Calculated properties

AcO6PuRh (P312, trigonal) | r2SCAN+U | magnetic moment per atom: 0.22 μB per atom
ordered K0.5Na0.5AlH4 (R-3m, rhombohedral) | DFT (r2SCAN) | energy above the convex hull: 6 meV per atom | cohesion energy: 2.55 eV per atom | ρ: 1.26 g/cm³
LaAgSb (P63/mmc) | DFT-PBEsol | Hill-averaged shear modulus G_H: 39.01 GPa | polycrystalline Young's modulus (Hill): 98.53 GPa | elastic constant C11: 132.7 GPa | elastic constant C12: 60.17 GPa | elastic constant C13: 44.66 GPa | elastic constant C33: 82.95 GPa
ZrNiH3 (Cmcm) | DFT (r2SCAN) | C11: 261 GPa | C12: 115 GPa | C13: 151 GPa | C22: 284 GPa | C23: 73.6 GPa | C33: 239 GPa
LaSeSn (1 0 0) surface (P4/nmm, tetragonal), 8.4 Å slab | BEEF-vdW (remark: doubtful: it includes the strain energy of another functional's geometry) | E_surf: 0.82 J/m²
La2CoHfO6 (P21/c) | r2SCAN+U | effective mass of electrons along the crystallographic b axis: 16 m0 | CB effective mass m_e* at 20° from the a* direction: 45 m0
CuPt7 (Fm-3m, cubic), aluminum substitutional on copper (AlCu), sublattice concentration 1/4 | r2SCAN+SOC (remark: doubtful) | substitutional energy: -2.29 eV
F6LiRbZn (P312, trigonal), under uniaxial strain of -0.75% in the [0001] direction | DFT (r2SCAN) (remark: without LO-TO splitting) | top zone-centre optical mode: 490 cm⁻¹
Cs2GeS3 (C2/m, monoclinic) | hybrid DFT (HSE06) | theoretical smallest direct band-gap energy E_g,dir: 3.66 eV | theoretical band gap with SOC: 3.55 eV
In3Na3O8Pt (R-3m, rhombohedral) | DFT (r2SCAN) | hole effective mass in the ab plane: 2.5 m0
Na(110) on Ti2N(111) (anti-rutile structure) | r2SCAN+rVV10 | interfacial work of separation: 0.99 J/m² | work of adhesion (limited to the metal's work of cohesion): 0.53 J/m² | Young's contact angle: 0 degrees | interfacial separation: 2.63 Å
Hf6MoPd (I4/mmm, tetragonal) | DFT (r2SCAN) | hafnium 5d occupation number per atom: 3.0 | occupied Hf 5d band center relative to the Fermi level: -1.58 eV | molybdenum 4d occupation number per atom: 5.6 | occupied Mo 4d band center relative to the Fermi level: -1.46 eV | palladium 4d occupation number per atom: 9.1 | occupied Pd 4d band center relative to the Fermi level: -4.04 eV
Na2O8PTbW (Ibca, orthorhombic) | DFT (r2SCAN) | mean atomic volume: 14.5 A^3/atom
Ag2CaS4Ti (I-42m, tetragonal) | DFT (r2SCAN) (remark: signs depend on the cell's orientation) | ionic contribution to the clamped EO tensor element r41: 2.27 pm/V | ionic contribution to the clamped EO tensor element r63: 1.37 pm/V
BiIrO6Sn (P-31c, trigonal) | DFT (r2SCAN) (remark: has imaginary modes) | frequency of the most unstable phonon mode: -120 cm⁻¹
Nb2NiPt (P2/m, monoclinic) | DFT (r2SCAN) | shortest bond length from Nb to its first coordination sphere: 2.620 Å | maximum distance from Nb to its first-shell neighbors: 3.001 Å
Se4Ta2Ti (1 1 0) surface (C2/m, monoclinic), 13.1 Å slab | HISS | VBM depth below vacuum: 4.68 eV
Hf2Fe2In (Cmmm) | DFT (r2SCAN) | density of states at the Fermi level with spin-orbit coupling: 0.63 per eV per atom
AcCs3La2S6 (C2/m, monoclinic) | r2SCAN+rVV10 | conduction-band density-of-states effective mass: 1.3 m0 | effective density of states at the conduction band edge at 300 K: 3.8e+19 cm⁻³ | energy separation between the two lowest conduction bands: 0.39 eV | hole eff. mass: 1.8 m0 | effective hole mass for density of states calculations: 6.2 m0 | VB effective density of states at 300 K: 3.9e+20 cm⁻³
Bi5Ir2O12 (C2/m, monoclinic), neutral oxygen monovacancy (VO), Wyckoff position 8j (0.15, 0.25, 0.08), O-rich limit | DFT (r2SCAN) | defect formation energy: 1.47 eV
In6PtRh5 (Cmmm, orthorhombic) | DFT (r2SCAN) | C44: 81.0 GPa | C55: 81.5 GPa | C66: 78.9 GPa
LuOCl (R-3m) | hybrid DFT (HSE06) | theoretical band-gap energy: 6.07 eV
CrSe6V3 (P-1, triclinic) | DFT (r2SCAN) | rms vibrational amplitude of chromium along a single axis at T = 0 K: 0.045 Å | rms vibrational amplitude of vanadium along a single axis at T = 0 K: 0.048 Å | rms vibrational amplitude of selenium along a single axis at T = 0 K: 0.042 Å
C10H6CuN6O8 (P-1) | r2SCAN+rVV10 | nitrogen 2p occupation number per atom: 2.5 | N 2p-band center vs. VBM (occupied states): -5.57 eV | hydrogen 1s occupation number per atom: 0.6 | H 1s-band center vs. VBM (occupied states): -6.53 eV
AlGe3La3 (Imm2, orthorhombic) | DFT (r2SCAN) | nearest-neighbour bond length d(Al–Ge): 2.49 Å | first-neighbor distance r(Ge–Ge): 2.59 Å | nearest-neighbour bond length d(La–Ge): 3.17 Å
CuAlTeSe (Cc) | DFT (r2SCAN) | magnitude of e²qQ/h at the Al site: 0.692 MHz | highest pure quadrupole resonance frequency of aluminum: 0.204 MHz | principal EFG component V_zz at the Te site: -19.6 ×10²¹ V/m² | EFG asymmetry parameter η at the Te site: 0.68 | principal EFG component V_zz at the Se site: -10.1 ×10²¹ V/m² | EFG asymmetry parameter η at the Se site: 0.98
cubic KMgF3(100)/tetragonal AlGaAs2(100) [zincblende (110)] interface, fit 4 | r2SCAN+rVV10 | interfacial work of separation: 0.470 J/m² | closest atomic contact across the interface: 1.88 Å | interface dipole Δ: -0.802 eV
La10MgCd (I4/mmm) | hybrid DFT (HSE06) | formation enthalpy: -0.08 eV per atom
Nb3Cr3C (Fd-3m), (110) surface, ending in half a plane of Cr over 2 Nb | DFT (r2SCAN) | work function Φ: 3.84 eV
AlBIn4Ir4 (C2/m, monoclinic) | DFT (r2SCAN) | lowest Γ-point phonon frequency excluding acoustic modes (imaginary reported as negative): 77.00 cm⁻¹
AlCHf3 (Cmcm, orthorhombic) | DFT (r2SCAN) | bulk elastic modulus: 151 GPa
Be3Mn12Nb8Zn (0 0 1) surface (P2/m, monoclinic), spin-unpolarized | DFT-PBEsol | work function Φ: 3.91 eV